{"formula": "Li2CdSiS4", "sg": "Pmn21", "xc": "r2SCAN+rVV10", "unit cell volume (16 atoms) [Å³]": 325.4}
{"formula": "GeSiSn", "sg": "Cm, monoclinic", "xc": "DFT (r2SCAN)", "unit cell volume [Å³]": 305.6, "number of formula units Z": 4, "volume per atom [Å³]": 25.47}